First-principles data

crystal	space group	theory	g(EF) [per eV per atom]
hexagonal B2 Ga1 Ta3	P6_3/mmc	r²SCAN	0.26
orthorhombic Ag5 Ga7 Y1	Imm2	r²SCAN	0.26
tetragonal Ga2 Pd5 Zr1	I4/mmm	r²SCAN	0.31
hexagonal Al1 N2 S1 Zr4	P-6m2	r²SCAN	0.34
monoclinic Ir2 La4 Rh1	C2/m	r²SCAN	0.58
Mg2Pd3Sn2	R3m	r²SCAN	0.37
cubic Au1 Pd1 Sc2	Fm-3m	r²SCAN	0.68
tetragonal Al2 Pd1 Y3	P4/mmm	r²SCAN	0.36
rhombohedral O12 P3 Te1 Ti1	R3c	r²SCAN	0.086
Y2AlGe2	Immm	r²SCAN	0.50
tetragonal Mo1 Zn3 Zr4	P4/mmm	r²SCAN	0.61
Sc4Co2Sn5	P2/m	r²SCAN	0.40